At the PBEsol level, rock-salt ScSb [Fm-3m] shows a unit cell volume (8 atoms) of 195.5 Å³.